Computed values

r²SCAN run on SrInGe (P63/mmc) finished: net magnetic moment = 0.00 μB per formula unit
HSE run on KAu5S4 (#87) finished: net magnetic moment = 0.00 μB per formula unit
GGA-PBE run on PdFe (#221) (remark: not the ground state) finished: net magnetic moment = 3.43 μB per formula unit
r²SCAN run on NaSiAsTe (Pca21) finished: net magnetic moment = 0.00 μB per formula unit
r²SCAN run on Os2TaAl (#225) finished: net magnetic moment = 0.00 μB per formula unit
optB86b-vdW run on ZnIn2Se4 (zinc indium selenide) (#38) finished: net magnetic moment = 0.00 μB per formula unit
WC run on NiAs-type chromium monoantimonide (#194) (remark: other calculations of this phase find no net moment) finished: net magnetic moment = 2.60 μB per formula unit
HISS run on RuAg3 (#187) (remark: doubtful; another spin order may be lower) finished: net magnetic moment = 1.77 μB per formula unit
r²SCAN+U run on Bi2Mn3O9 (#10) (remark: the magnetic order is undecided) finished: net magnetic moment = 9.00 μB per formula unit
GGA-PBEsol run on Sr2HfMnO6 (#123) (remark: not the ground state) finished: net magnetic moment = 3.02 μB per formula unit
SCAN run on Ca2ZrRuO6 (#225) finished: net magnetic moment = 0.00 μB per formula unit
r²SCAN+rVV10 run on Y5SiTe4 (#87) finished: net magnetic moment = 0.00 μB per formula unit
r²SCAN+rVV10 run on BiAuHfTe4 (#186) finished: net magnetic moment = 0.00 μB per formula unit
r²SCAN run on Fe4Co8Ga3Ge (#221) finished: net magnetic moment = 21.19 μB per formula unit
r²SCAN+rVV10 run on SnS2 (Pnnm) finished: net magnetic moment = 0.00 μB per formula unit
LDA (VWN) run on infinite-layer PrNiO2 (remark: another spin order may be lower) finished: net magnetic moment = 1.88 μB per formula unit
r²SCAN run on V7Co5H10 (P4/mmm) finished: net magnetic moment = 10.35 μB per formula unit
LDA run on CdNiS2 (P3m1) (remark: doubtful: it relaxed to a cell whose proportions differ from the given one's by over 8%) finished: net magnetic moment = 0.00 μB per formula unit
GGA-PBEsol run on RhCo (#141) (remark: doubtful; another spin order may be lower) finished: net magnetic moment = 1.58 μB per formula unit
r²SCAN run on Gd2NiZn3 (Pmm2) (remark: another spin order may be lower) finished: net magnetic moment = 14.89 μB per formula unit
r²SCAN run on KPd5Pb3 (P4/mmm) finished: net magnetic moment = 0.00 μB per formula unit
GGA-PBEsol run on Ta2Co6B (Fm-3m) (remark: other calculations of this phase find no net moment) finished: net magnetic moment = 0.76 μB per formula unit
rVV10 run on inverse spinel cobalt gallate (#74) (remark: in its own antiferromagnetic order) finished: net magnetic moment = 0.00 μB per formula unit
r²SCAN+rVV10 run on MgS (P-6m2) finished: net magnetic moment = 0.00 μB per formula unit